Computed values

Calculations on calcium uranium molybdenum oxide (CaUMo4O16) [P2/c, no. 13] with r2SCAN yield a 6d-projected electron count per U site in the occupied bands of 1.6, an occupied U 6d band center relative to the valence band maximum of -3.43 eV, a 5f-projected electron count per U site in the occupied bands of 2.5, an occupied U 5f band center relative to the valence band maximum of -2.00 eV, a 4d-projected electron count per Mo site in the occupied bands of 3.3 and an occupied Mo 4d band center relative to the valence band maximum of -3.99 eV.

With r2SCAN+rVV10, we obtain for silver osmium chloride (Ag5Os2Cl12) [P-1, no. 2] a 4d-projected electron count per Ag site in the occupied bands of 9.8, an Ag 4d-band center vs. E_F (occupied states) of -2.36 eV, a 5d-projected electron count per Os site in the occupied bands of 6.2, an Os 5d-band center vs. E_F (occupied states) of -4.32 eV, a 3p-projected electron count per Cl site in the occupied bands of 5.4 and a Cl 3p-band center vs. E_F (occupied states) of -3.33 eV.